Calculated properties

Within OFR2, Ti4Hf2Ir4Co2Al3Ga (space group Fmm2) (remark: doubtful: it includes the strain energy of another functional's geometry) is found to have an enthalpy of mixing ΔH_mix from the P-4m2 end members Ti2HfIr2CoAl2 and Ti2HfIr2CoGa2 of 2.167 meV/atom.